When CaAgCoF6 (Cc) is calculated with r2SCAN+U, the hole mass 19° off [10−1] is 5.5 m_e, the m*h,b is 7.3 m_e and the hole mass 7° off [101] is 8.2 m_e.

We ran DFT (r2SCAN) on MoRh7 (P-6m2) and found that its shear modulus μ is 132 GPa and its elastic modulus (E) is 343 GPa.

We ran r2SCAN and r2SCAN+rVV10 on RbAs (P212121) (remark: signs depend on the cell's orientation) and found that its r41^ion is 0.39 pm/V, its r52^ion is 0.61 pm/V and its r63^ion is -0.20 pm/V.

We ran MACE-MPA-0 (machine-learned potential) on Mo2WNi3P3 (Amm2) and found that its isotropic shear modulus μ (Hill approximation) is 101.9 GPa, its modulus of elasticity (Hill average) is 274.4 GPa, its highest Γ-point phonon frequency of the simulation cell is 362.1 cm^-1, its ΔH_mix relative to WNiP (P-62m) and MoNiP (P-62m) is -1.270 meV/atom, its Poisson's ratio (Voigt–Reuss–Hill average) is 0.346 and its polycrystalline P-wave velocity is 6.630 km/s.

When glassy Ga9Se82S9 (at.%) is calculated with r2SCAN+rVV10 (remark: a learned potential made the glass), the cv (harmonic, 100 K) is 0.235 J/(g K), the cv (harmonic, 150 K) is 0.278 J/(g K), the cv (harmonic, 200 K) is 0.300 J/(g K), the cv (harmonic, 250 K) is 0.312 J/(g K), the cv (harmonic, 300 K) is 0.319 J/(g K) and the cv (harmonic, 400 K) is 0.327 J/(g K).

When NbTiSi4 (Amm2) is calculated with hybrid DFT (HSE06), the DOS within ~0.2 eV of EF is 0.330 states/eV per atom.

We ran r2SCAN+rVV10 on Ba2CaAl2P4 (C2/m) and found that its shear modulus μ is 32.4 GPa, its elastic modulus (E) is 80.6 GPa, its transverse contraction ratio is 0.24, its crystallographic density Dx is 3.67 g/cm3, its hydrostatic bulk modulus is 51.9 GPa and its universal anisotropy factor AU is 0.31.

When Cs2MnICl6 (I4/mmm) is calculated with r2SCAN+U+rVV10, the Mn spin moment magnitude (with SOC) is 3.84 μB.